Simulation summary

SrIr₂P₂ in #154, (0001) surface, P termination above SrIr / r2SCAN / electron work function: 3.6 eV
Hf₂TiIrO₈, (010) film, ~10 Å thick ({110} of the parent tetragonal lattice) / TM / electron work function: 5.5 eV
RuIn₂ in #70, (0 1 0) surface / r2SCAN / electron work function: 3.3 eV
NbFe₆Al₅ in #71, (0 0 1) surface, Fe₂Al₂ termination above NbFe₂Al / r2SCAN / electron work function: 4.8 eV
Sc₅Te₂ in #63, (0 0 1) surface, Sc₅Te₂ termination above Sc₅Te₂ / r2SCAN / electron work function: 3.3 eV
Ca₃Al₂Si₂ in #71, (0 1 1) surface, Ca termination above Si / r2SCAN / electron work function: 2.7 eV
Ti₅Zn₂Al in #123, (1 1 0) surface / r2SCAN / electron work function: 3.8 eV
TiRu₄Si₃ in #141, (1 1 0) surface / r2SCAN / electron work function: 4.8 eV
Nb4CrSi3 in I4/mcm, (110) surface, ending in 2 Nb over Si / r2SCAN / electron work function: 3.9 eV
NiCu in #194, (0001) surface, Cu termination above Ni / r2SCAN / electron work function: 5.0 eV
SrCu₃Si₂ in #191, (213̄1) surface / r2SCAN / electron work function: 3.4 eV
Fe2Co3Al in P-3m1, (11-20) surface / r2SCAN / electron work function: 4.9 eV
Ni₄GeSi₃ in #6, (1 0 0) surface, a half-occupied layer of Ge termination above Si / r2SCAN / electron work function: 4.8 eV
YScPt in #189, (101̄0) surface, 6.1 Å thick film / r2SCAN+SOC / electron work function: 3.0 eV
cubic dititanium carbide, (1 1 1) surface / r2SCAN / electron work function: 4.6 eV
Ca₂InRhO₆ in #14, (0 1 0) surface, O termination above O / r2SCAN / electron work function: 5.5 eV
La₃Ni₃Si₇ in #38, (0 1 1) surface, Si termination above Ni, Si, La, Si and Si / r2SCAN / electron work function: 4.1 eV
SrAg₂Si₂ in #139, (1 1 0) surface / r2SCAN / electron work function: 3.7 eV
SbAs₂Se₆ in #15, (1 1 0) surface, 15.8 Å thick film / optB86b-vdW / electron work function: 5.0 eV
SrNiAl₂ in #160, (112̄0) surface, 8.4 Å thick film / r2SCAN+rVV10 / electron work function: 3.5 eV
Ti₅B₆ in #65, (0 0 1) surface, Ti₃B₂ termination above Ti₂B₄ / r2SCAN / electron work function: 4.0 eV
Mn5Ga2Si in Cmcm, (100) surface / r2SCAN / electron work function: 4.7 eV
strontium nitride hydride in #166, (101̄0) surface, 6.5 Å thick film / r2SCAN / electron work function: 1.8 eV
ScPd₄Au₄ in #139, (4 1 1) surface / r2SCAN / electron work function: 4.8 eV